Computed values

vanadium arsenide (VAs) [No. 63] by r²SCAN → rms atomic displacement of vanadium per Cartesian direction at 0 K 0.042 Å, rms atomic displacement of arsenic per Cartesian direction at 0 K 0.037 Å